DFT results

derived from AMSET without the carriers' screening of phonons (r2SCAN's bands fitted to HSE06's, with spin-orbit coupling), and from the phonons' Boltzmann equation (r2SCAN) run on Al2Sr3O6 (C2/c, #15), temperature: 300 finished: peak n-type ZT at 900 K with the lattice thermal conductivity scaled from 300 K = 0.1437